We ran PET-OMat-S (machine-learned potential) on LiMn₂Rh₃ (P4/mmm) and found that its unit-cell volume is 79.26 Å³ and its number of atoms in the cell is 6.
When Na₂Pd₃O₄ (Immm) is calculated with r²SCAN+rVV10, the volume of the conventional unit cell is 216.2 Å³, the number of atoms in the cell is 18 and the volume per atom is 12.01 Å³.